Computed values

Q: What does r2SCAN with HSE06 band edges give for the Seᵢ defect in Zn₂SeS in P4̄m2?
A: The charge-state transition level (2+/1+) referenced to the VBM is 0.18 eV, the charge-state transition level (2+/1+) under the CBM is 2.57 eV, the charge-state transition level (1+/0) referenced to the VBM is 0.63 eV and the charge-state transition level (1+/0) under the CBM is 2.13 eV.

Task: estimate the r²SCAN result for a Vac_{Ga}-Cd_{Ga} pair in wurtzite GaN (remark: Cd_Ga–v_Ga(0) can rearrange into a lower defect; the host may rearrange around Cd_Ga–v_Ga(0); Cd_Ga–v_Ga can rearrange into a lower defect).
Answer: charge-state transition level (0/2−) referenced to the VBM 1.05 eV